Computed values

r2SCAN predicts that RuSbTe (P2_1) has an average QTAIM atomic volume of Ru of 18.0 Å3, an average QTAIM atomic volume of Sb of 23.5 Å3 and an average QTAIM atomic volume of Te of 25.6 Å3.
r2SCAN+rVV10 gives cubic GaN (110) grown on As2Se3 (010) an ideal work of separation (W_sep) of 0.76 J m⁻², a shortest interatomic distance across the interface of 1.96 Å and an interface dipole of -0.32 eV.
HSE06 gives InGa2PAs2 (Cm) (remark: doubtful: it includes the strain energy of another functional's geometry) an E_form of -0.4 eV/atom.
r2SCAN gives Cr2Pd8V (C2/m) a shortest Cr–Pd bond length of 2.67 Å, a shortest V–Pd bond length of 2.68 Å and a distance between nearest palladium atoms of 2.72 Å.
r2SCAN gives Ca4O6Pd (R-3c) a shear modulus of 60.7 GPa, a Young's modulus of elasticity of 156 GPa, a ν of 0.28, a theoretical density of 4.33 g/cm3, a bulk modulus (K) of 119 GPa and an A_U of 0.53.
r2SCAN predicts that AgAs2Tb (Pnma) has an average QTAIM atomic volume of Tb of 16.9 Å3, an average QTAIM atomic volume of Ag of 17.8 Å3 and an average QTAIM atomic volume of As of 24.0 Å3.
r2SCAN predicts that CdMgO4Zn2 (I-42m) has a NLO coefficient d_powder of 11.2 pm/V, a largest nonlinear optical coefficient d with fundamental and second harmonic polarised in the same direction of 15.3 pm/V and a Miller coefficient of 0.343 pm/V.
r2SCAN predicts that Pd3Te4 (C2/m) has an elastic stiffness constant C46 of 2.2 GPa.